AuMg$_4$As$_3$ (#187)
functional: revPBE
unit cell volume: 185.8 Å³
number of atoms in the cell: 8
volume per atom: 23.22 Å³

hexagonal nickel monotelluride
functional: PET-OMat-S (machine-learned potential)
unit cell volume (4 atoms): 73.65 Å³

cubic CeAu₂Al (Fm3̄m)
functional: PBEsol
unit cell volume: 324.6 Å³
number of atoms in the cell: 16
volume per atom: 20.29 Å³

Hg$_5$Se$_4$Te (#119)
functional: PBEsol
unit cell volume: 601.0 Å³
number of formula units Z: 2